Computed values

tetragonal CdZrZn2 in P4/mmm by PBEsol => formation energy -0.16 eV/atom